Crystal; Space group; Case; Functional; Remark; Result
Fe5Pt4Au; P4/mmm; -; r²SCAN; -; "ρ 14.79 g/cm^3; energy above the convex hull of competing phases 28 meV atom⁻¹; cohesive energy 5.20 eV per atom; density of states at the Fermi energy 0.63 per eV per atom"
Ta2VSi6; C222; -; HSE; doubtful: it includes the strain energy of another functional's geometry; formation energy from the elements -0.52 eV per atom
BaAgAuSe2; Cmme; -; optPBE-vdW; -; reciprocal of the direction-averaged inverse hole effective mass 0.321 mₑ
La4ZnGaO; Cmcm; -; r²SCAN; -; "bare intraband plasma frequency ħω_p 2.52 eV; smallest eigenvalue of the unscreened plasma frequency tensor 2.35 eV; first (lowest) plasmon energy 10.75 eV; −ε′/ε″ (633 nm) 0.15; opaque-surface solar absorptance α_sol 43 %; daylight transmittance of a 10 nm film 26 %"
Ca2FeH6; Fm-3m; -; r2SCAN+rVV10; -; formation energy from the elements -0.62 eV per atom
Pd3MoSe5; R3; -; GGA-PBEsol; -; "single-crystal elastic constant C33 123.8 GPa; single-crystal elastic constant C44 8.06 GPa; Poisson's ratio (Voigt–Reuss–Hill average) 0.414; polycrystalline longitudinal elastic wave velocity vl 3.801 km s⁻¹; transverse sound velocity vt of the polycrystalline aggregate 1.457 km s⁻¹; θD from elastic constants 186.8 K"
Nb2TiTa2C5; R3m; at 8 GPa; rSCAN; -; calculated energy gap 0.00 eV
CsHo2Ag3Te5; Cmcm; at 300 K; r2SCAN+rVV10; -; "50% quantile of the κL-weighted phonon frequency distribution 21 1/cm; 90% quantile of the κL-weighted phonon frequency distribution 56 1/cm"
scheelite-type gadolinium arsenate; -; -; GGA-PBEsol; -; effective mass of electrons 4.26 mₑ
La2SiO4Se; Pbcm; La-site Zr (Zr_La), site 4d at 0.38 0.54 0.25, in the growth that favours it most; r2SCAN with HSE06 band edges; -; formation energy (EF = Eg/2) 2.10 eV
La3Pt3Bi4; I-43d; -; r2SCAN+rVV10; -; "F_vib(50 K) 14 meV atom⁻¹; F_vib(100 K) 5 meV atom⁻¹; F_vib(200 K) -29 meV atom⁻¹; F_vib(298 K) -75 meV atom⁻¹; F_vib(600 K) -261 meV atom⁻¹; F_vib(1000 K) -567 meV atom⁻¹"
K4PuO5; P-1; -; HSE; -; calculated energy gap 2.34 eV
CaIr(BO3)2; R-3; at 600 K; r²SCAN; -; "50% quantile of the κL-weighted phonon frequency distribution 80 1/cm; 90% quantile of the κL-weighted phonon frequency distribution 201 1/cm"
SrZn(CN2)2; Cmcm; conduction-band electrons; HSE06 + spin-orbit coupling; -; "absolute Seebeck coefficient S(T = 900 K) at doping level N = 1e+18 cm⁻³ -646 μV/K; absolute Seebeck coefficient S(T = 900 K) at doping level N = 1e+19 cm⁻³ -448 μV/K; absolute Seebeck coefficient S(T = 900 K) at doping level N = 1e+20 cm⁻³ -253 μV/K; absolute Seebeck coefficient S(T = 900 K) at doping level N = 1e+21 cm⁻³ -92 μV/K"
Nb4Mn3Fe; Pmmm; neutral Mn vacancy defect (Vac_Mn) (site 1 of 2), 32-atom cell, from the pure elements; r²SCAN; -; formation enthalpy 1.45 eV
ordered Mg0.5Hg0.5Se; P2_1/m; -; r2SCAN+rVV10; -; specific heat at constant volume at 298 K 0.249 J/(g K)
Zr2LiAu; P4/mmm; -; GGA-PBEsol; -; formation energy from the elements -0.22 eV per atom
SrAg2SnS4; I222; -; HSE06 + spin-orbit coupling; -; "intrinsic Seebeck coefficient along the a axis at 600 K -258 μV/K; intrinsic Seebeck coefficient along the a axis at 900 K -175 μV/K; intrinsic b-axis thermopower at 600 K 69 μV/K; intrinsic b-axis thermopower at 900 K 84 μV/K; thermoelectric power of the undoped crystal parallel to the c axis at 600 K -396 μV/K; thermoelectric power of the undoped crystal parallel to the c axis at 900 K -273 μV/K"
CsRbK2Sb2O5; Cm; -; HSE; -; "calculated Eg^dir 3.97 eV; bandgap calculated with spin–orbit coupling (SOC) 3.94 eV; calculated smallest direct gap including spin–orbit coupling (SOC) 3.96 eV"
nitronium hexafluoroantimonate; Cmmm; -; HSE; -; calculated Eg^dir 6.12 eV
InAl3N2P2; P3m1; -; GGA-PBEsol; -; formation energy from the elements -0.42 eV per atom
Ca2SnSe4; Cmmm; -; r2SCAN+rVV10; -; "distance to the convex hull 51 meV atom⁻¹; cohesive energy 4.15 eV per atom; ρ 4.33 g/cm^3; formation energy per atom including spin-orbit coupling -1.472 eV per atom"
V2Re7; P-3m1; -; r²SCAN; -; V/N 14.4 Å3/atom
TiPd3Zn2; P4/mmm; -; HSE; -; calculated energy gap 0.00 eV